DFT results

La4RuGe (C2/c, No. 15) by r2SCAN → ω_p 2.08 eV, RMS Fermi velocity 2.64 ×10⁵ m/s, ρ_0 × λ 32.2 ×10⁻¹⁶ Ω m², smallest principal plasma frequency 1.66 eV, largest principal plasma frequency 2.48 eV, ρλ along the most favorable axis 23.5 ×10⁻¹⁶ Ω m²